compound, space group, functional, result
Zr3GeO8(001)/La2O2S(0001), -, r2SCAN+rVV10, ideal work of separation 1.43 J/m^2; minimum interfacial distance 2.16 Å; interface dipole potential 1.58 eV
orthorhombic LiTl2CoF6, "Immm, orthorhombic", r2SCAN+U, Co-site V_zz 22.4 ×10²¹ V/m²; asymmetry parameter of the electric field gradient at Co 0.11; absolute value of the nuclear quadrupole coupling constant of cobalt 227 MHz; highest-frequency Co NQR line 48.6 MHz
monoclinic ZnVF5, "C2/c, monoclinic", r2SCAN+U, atomic volume 12.5 Å³ per atom
CoRu3Al4, I4/mmm, DFT (r2SCAN), worst-axis ρ_0λ 10.3 ×10⁻¹⁶ Ω m²